Calculated properties

At the HSE06+D3 level, YAlCl$_{6}$ (space group C2) (-1% biaxial strain parallel to (001)) shows a longest Cl bond length in the first coordination shell of 2.631 Å and a lattice strain Δd/d$_{0}$ of the (001) planes of 0.393 %.